Computed values

cubic HfTiFeIr (space group F-43m, #216) by DFT-r2SCAN => color coordinate L* 78, CIELAB red-green coordinate a* 1, b* 3, C* (CIELAB color) 3
hexagonal Fe$_{4}$Ni$_{3}$ (space group P6/mmm, #191) by DFT-r2SCAN => color coordinate L* 82, CIELAB red-green coordinate a* 2, b* -3, C* (CIELAB color) 4
V2Ni4Pt3 (space group C2/m) by DFT-r2SCAN => color coordinate L* 87, CIELAB red-green coordinate a* 0.00, b* 1, C* (CIELAB color) 1
tetragonal SrAl$_{2}$Ge$_{2}$ (space group I4/mmm, #139) by DFT-r2SCAN => color coordinate L* 75, CIELAB red-green coordinate a* -1, b* -5, C* (CIELAB color) 5